Simulation summary

rhombohedral CdCs₂F₁₂Zn₃ (space group R-3m) by r2SCAN meta-GGA → field gradient Vzz (Zn) -0.60 ×10²¹ V/m², field gradient's asymmetry (Zn) 0.09, quadrupole coupling size (Zn) 1.77 MHz, highest NQR line (Zn) 0.529 MHz
monoclinic C₄H₁₄Li₂O₁₂P₄ (space group C2/c) by r2SCAN+rVV10 → field gradient Vzz (Li) 0.11 ×10²¹ V/m², field gradient's asymmetry (Li) 0.15, quadrupole coupling size (Li) 0.107 MHz, highest NQR line (Li) 0.054 MHz, field gradient Vzz (C) 0.99 ×10²¹ V/m², field gradient's asymmetry (C) 0.47
rhombohedral K₃O₈SnTl₃ (space group R-3m) by r2SCAN meta-GGA → field gradient Vzz (Sn) 4.93 ×10²¹ V/m², field gradient's asymmetry (Sn) 0.00
CrGe (space group P213) by r2SCAN meta-GGA → field gradient Vzz (Cr) 0.87 ×10²¹ V/m², field gradient's asymmetry (Cr) 0.27, quadrupole coupling size (Cr) 3.15 MHz, highest NQR line (Cr) 1.60 MHz, field gradient Vzz (Ge) -8.94 ×10²¹ V/m², field gradient's asymmetry (Ge) 0.44
tetragonal InNb₃ (space group P4/mmm) by r2SCAN meta-GGA → field gradient Vzz (In) -6.61 ×10²¹ V/m², field gradient's asymmetry (In) 0.00, quadrupole coupling size (In) 123 MHz, highest NQR line (In) 20.6 MHz
orthorhombic AtAu₄Cl₃ (space group Cmm2) by r2SCAN+rVV10 → field gradient Vzz (At) -140 ×10²¹ V/m², field gradient's asymmetry (At) 0.92
hexagonal In₃Ir₂Mg₃Pd (space group P-62m) by r2SCAN meta-GGA → field gradient Vzz (Mg) 1.27 ×10²¹ V/m², field gradient's asymmetry (Mg) 0.99, quadrupole coupling size (Mg) 6.10 MHz, highest NQR line (Mg) 1.62 MHz, field gradient Vzz (Pd) 0.52 ×10²¹ V/m², field gradient's asymmetry (Pd) 0.00
tetragonal Ga₃RhSr (space group I4mm) by r2SCAN meta-GGA → field gradient Vzz (Sr) 4.09 ×10²¹ V/m², field gradient's asymmetry (Sr) 0.00, quadrupole coupling size (Sr) 30.2 MHz, highest NQR line (Sr) 5.03 MHz, field gradient Vzz (Rh) 0.43 ×10²¹ V/m², field gradient's asymmetry (Rh) 0.00
Ti2CoNiRh2Al2 (space group P-4m2) by r2SCAN meta-GGA → field gradient Vzz (Ti) -0.28 ×10²¹ V/m², field gradient's asymmetry (Ti) 0.97, quadrupole coupling size (Ti) 1.65 MHz, highest NQR line (Ti) 0.317 MHz, field gradient Vzz (Co) -0.07 ×10²¹ V/m², field gradient's asymmetry (Co) 0.00
Ba2GaSe4 (space group P21/m) by r2SCAN+rVV10 → field gradient Vzz (Ga) 5.95 ×10²¹ V/m², field gradient's asymmetry (Ga) 0.46, quadrupole coupling size (Ga) 24.6 MHz, highest NQR line (Ga) 12.7 MHz
orthorhombic Ga₂Sb₂Sc₅ (space group Cmce) by r2SCAN meta-GGA → field gradient Vzz (Ga) 4.82 ×10²¹ V/m², field gradient's asymmetry (Ga) 0.03, quadrupole coupling size (Ga) 19.9 MHz, highest NQR line (Ga) 9.97 MHz, field gradient Vzz (Sb) 1.77 ×10²¹ V/m², field gradient's asymmetry (Sb) 0.94
VRh6Pt5 (space group Cmmm) by r2SCAN meta-GGA → field gradient Vzz (V) -0.52 ×10²¹ V/m², field gradient's asymmetry (V) 0.65, quadrupole coupling size (V) 0.658 MHz, highest NQR line (V) 0.135 MHz
Ta4Ir5Ga (space group Pmmm) by r2SCAN meta-GGA → field gradient Vzz (Ga) 5.86 ×10²¹ V/m², field gradient's asymmetry (Ga) 0.58, quadrupole coupling size (Ga) 24.2 MHz, highest NQR line (Ga) 12.8 MHz
orthorhombic Ga₂Pt₃Sr₃ (space group Pnma) by r2SCAN meta-GGA → field gradient Vzz (Ga) 5.57 ×10²¹ V/m², field gradient's asymmetry (Ga) 0.89, quadrupole coupling size (Ga) 23.0 MHz, highest NQR line (Ga) 13.0 MHz
orthorhombic Bi₂La₅Sn (space group Pbam) by r2SCAN+rVV10 → field gradient Vzz (Sn) 11.9 ×10²¹ V/m², field gradient's asymmetry (Sn) 0.44, field gradient Vzz (Bi) -9.08 ×10²¹ V/m², field gradient's asymmetry (Bi) 0.64, quadrupole coupling size (Bi) 92.7 MHz, highest NQR line (Bi) 14.9 MHz
tetragonal Ag₂MgZn (space group P4/mmm) by r2SCAN meta-GGA → field gradient Vzz (Mg) -0.30 ×10²¹ V/m², field gradient's asymmetry (Mg) 0.00, quadrupole coupling size (Mg) 1.43 MHz, highest NQR line (Mg) 0.430 MHz, field gradient Vzz (Ag) 2.31 ×10²¹ V/m², field gradient's asymmetry (Ag) 0.97
tetragonal AlLa₂Pt₄Zn₃ (space group P-4m2) by r2SCAN meta-GGA → field gradient Vzz (La) -2.12 ×10²¹ V/m², field gradient's asymmetry (La) 0.77, quadrupole coupling size (La) 10.5 MHz, highest NQR line (La) 2.12 MHz, field gradient Vzz (Al) -0.82 ×10²¹ V/m², field gradient's asymmetry (Al) 0.00
monoclinic BNi₃ (space group P2₁/m) by r2SCAN meta-GGA → field gradient Vzz (B) -0.35 ×10²¹ V/m², field gradient's asymmetry (B) 0.24, quadrupole coupling size (B) 0.342 MHz, highest NQR line (B) 0.173 MHz
orthorhombic AsNiSb (space group Pmn2₁) by r2SCAN meta-GGA → field gradient Vzz (Ni) 0.48 ×10²¹ V/m², field gradient's asymmetry (Ni) 0.40, quadrupole coupling size (Ni) 1.89 MHz, highest NQR line (Ni) 0.972 MHz, field gradient Vzz (Sb) 10.0 ×10²¹ V/m², field gradient's asymmetry (Sb) 0.48
orthorhombic Al₃InNb₁₂ (space group Pmmm) by r2SCAN meta-GGA → field gradient Vzz (In) -1.32 ×10²¹ V/m², field gradient's asymmetry (In) 0.84, quadrupole coupling size (In) 24.7 MHz, highest NQR line (In) 3.88 MHz
tetragonal Ba₂Ga₃Ge₅ (space group P-4m2) by r2SCAN meta-GGA → field gradient Vzz (Ba) -1.25 ×10²¹ V/m², field gradient's asymmetry (Ba) 0.49, quadrupole coupling size (Ba) 7.14 MHz, highest NQR line (Ba) 3.71 MHz
CaMn2Bi2 (space group P21/m) by r2SCAN meta-GGA → field gradient Vzz (Ca) -0.56 ×10²¹ V/m², field gradient's asymmetry (Ca) 0.10, quadrupole coupling size (Ca) 0.554 MHz, highest NQR line (Ca) 0.119 MHz
monoclinic CaGe₂RhY (space group C2/m) by r2SCAN meta-GGA → field gradient Vzz (Ca) -1.79 ×10²¹ V/m², field gradient's asymmetry (Ca) 0.53, quadrupole coupling size (Ca) 1.77 MHz, highest NQR line (Ca) 0.367 MHz, field gradient Vzz (Y) -3.19 ×10²¹ V/m², field gradient's asymmetry (Y) 0.69
tetragonal BiLaOSe₂ (space group P4/nmm) by r2SCAN+rVV10 → field gradient Vzz (La) 11.5 ×10²¹ V/m², field gradient's asymmetry (La) 0.00, quadrupole coupling size (La) 57.2 MHz, highest NQR line (La) 12.3 MHz, field gradient Vzz (Bi) -44.9 ×10²¹ V/m², field gradient's asymmetry (Bi) 0.00
monoclinic AlAs₃O₉ (space group Cc) by r2SCAN meta-GGA → field gradient Vzz (Al) 0.32 ×10²¹ V/m², field gradient's asymmetry (Al) 0.83, quadrupole coupling size (Al) 1.12 MHz, highest NQR line (Al) 0.305 MHz
tetragonal Cu₂STe (space group P-4m2) by r2SCAN meta-GGA → field gradient Vzz (Cu) -4.71 ×10²¹ V/m², field gradient's asymmetry (Cu) 0.80, quadrupole coupling size (Cu) 25.0 MHz, highest NQR line (Cu) 13.8 MHz, field gradient Vzz (Te) -20.6 ×10²¹ V/m², field gradient's asymmetry (Te) 0.00
tetragonal MnRu₃Si₂ (space group P4/mmm) by r2SCAN meta-GGA → field gradient Vzz (Mn) 1.39 ×10²¹ V/m², field gradient's asymmetry (Mn) 0.09, quadrupole coupling size (Mn) 11.1 MHz, highest NQR line (Mn) 3.33 MHz, field gradient Vzz (Si) -0.59 ×10²¹ V/m², field gradient's asymmetry (Si) 0.09
monoclinic AgGa₂In (space group C2/m) by r2SCAN meta-GGA → field gradient Vzz (Ga) -5.97 ×10²¹ V/m², field gradient's asymmetry (Ga) 0.03, quadrupole coupling size (Ga) 24.7 MHz, highest NQR line (Ga) 12.3 MHz
trigonal AsCTiV (space group P-3m1) by r2SCAN meta-GGA → field gradient Vzz (Ti) 0.79 ×10²¹ V/m², field gradient's asymmetry (Ti) 0.00, quadrupole coupling size (Ti) 4.72 MHz, highest NQR line (Ti) 1.01 MHz, field gradient Vzz (V) 0.25 ×10²¹ V/m², field gradient's asymmetry (V) 0.00
monoclinic AuF (space group P2₁/m) by r2SCAN+rVV10 → field gradient Vzz (F) -11.7 ×10²¹ V/m², field gradient's asymmetry (F) 0.51
TiNb2In (space group P4/mmm) by r2SCAN meta-GGA → field gradient Vzz (Ti) -5.23 ×10²¹ V/m², field gradient's asymmetry (Ti) 0.00, quadrupole coupling size (Ti) 31.3 MHz, highest NQR line (Ti) 6.70 MHz, field gradient Vzz (Nb) 3.25 ×10²¹ V/m², field gradient's asymmetry (Nb) 0.51
hexagonal As₂HfNi₂Y (space group P6₃/mmc) by r2SCAN meta-GGA → field gradient Vzz (Y) 0.62 ×10²¹ V/m², field gradient's asymmetry (Y) 0.00, field gradient Vzz (Hf) 11.4 ×10²¹ V/m², field gradient's asymmetry (Hf) 0.00, quadrupole coupling size (Hf) 925 MHz, highest NQR line (Hf) 198 MHz